When unstrained Mg (P63/mmc) is measured, the electron–phonon coupling constant is 0.35 (recommended thermodynamic lambda).
Task: estimate the DFT-PBEsol result for hcp elemental magnesium (P6_3/mmc) (ε = -3.6% along [11-20], all other strain components zero).
Answer: electron-phonon coupling strength λ 0.223 and electron MFP at 300 K 28.02 nm

Task: estimate the DFT-PBEsol result for Ba4Cu (Pm-3m) (at the lattice parameters of Ba4Pt) (remark: doubtful).
Answer: electron-phonon coupling strength λ 0.328 and electron MFP at 300 K 4.044 nm